Simulation summary

Formula	Symmetry	Method	Distance to the convex hull [meV/atom]	Cohesive energy [eV/atom]	Mass per unit volume [g/cm3]	Formation energy per atom including spin-orbit coupling [eV/atom]
monoclinic CuAc$_{2}$P$_{2}$O	#12	r²SCAN	0.0	5.31	7.46	-1.886